Computed values

CsEu2F7 (Fd-3m) by the free ion's multiplets -> theoretical free-ion effective moment per f ion at 300 K 3.1 Bohr magnetons